1. monoclinic Sr₄Lu₆O₁₃ [P2₁/m, #11]: r²SCANh total magnetic moment per formula unit 0.00 μB